Crystal & Space group & Theory & Result \\
\hline
VCoNi$_3$ & No. 8 & DFT (PBE) & magnetic moment 1.98 μB/formula unit \\
Ag4CdZn7In4Te16 & I-4 & HSEsol & magnetic moment 0.00 μB per formula unit \\